Computed values

We ran MACE-MPA-0 (machine-learned potential) on GaCoMnMo (F-43m) and found that its cell volume V (Z = 4) is 205.3 Å³.
When Zn4Sb3PI4 (Cm) is calculated with LDA, the cell volume V (Z = 2) is 720.2 Å³ and the volume per atom is 30.01 Å³.
When MoSr2O5 (I4mm) is calculated with PBEsol, the cell volume V is 257.5 Å³, the number of atoms in the cell is 16 and the volume per atom is 16.09 Å³.
When HfGe2N4 (P2/m) is calculated with r2SCAN, the cell volume V is 255.2 Å³ and the number of formula units Z is 3.